When Y2Ag2SeSTe2 (space group Cm) is calculated with DFT (PBEsol), the unit cell volume is 406.3 Å³ and the number of formula units Z is 2.